DFT results

r2SCAN+U run on PdFe2MgO6 [R3], T = 300 K finished: cubic forces at classical thermal displacements percent of harmonic = 15, four phonon percent of heat carrying phonons scattering = 3, tunnelling percent of conductivity = 2
r2SCAN+SOC run on GaIn5P4Sb2 [C222], neutral missing In atom (site 1 of 3), 24-atom supercell, elemental reference states (remark: doubtful) finished: formation energy = 2.7 eV
r2SCAN+rVV10 run on RbTl2SnBr5 [Cmcm] finished: field gradient Vzz (Sn) = 3.14 ×10²¹ V/m², field gradient's asymmetry (Sn) = 0.37
r²SCAN run on Al4Ni5Fe [P4/mmm] finished: magnetisation = 0.39 T, spin polarisation at Fermi level = -29 %
r²SCAN run on Sc3ZnO [Cmcm] finished: electrons per atom (filled shells, Sc 3d) = 1.9, band centre from the Fermi level (filled shells, Sc 3d) = -1.60 eV, electrons per atom (filled shells, Zn 3d) = 9.9, band centre from the Fermi level (filled shells, Zn 3d) = -7.17 eV, electrons per atom (filled shells, O 2p) = 5.0, band centre from the Fermi level (filled shells, O 2p) = -6.37 eV
WC run on SnC [P-6m2] (remark: doubtful: it includes the strain energy of another functional's geometry) finished: energy relative to the R3m structure = 793.8 meV/atom
MACE-MPA-0+D3(BJ) (machine-learned potential) run on AlBaBO3F2 [P-62c], As substitutional on O, substitution level 1/18 finished: substitution energy = 8.2 eV
HSE run on CsW2NO2F14 [P-1] finished: calculated band gap = 6.0 eV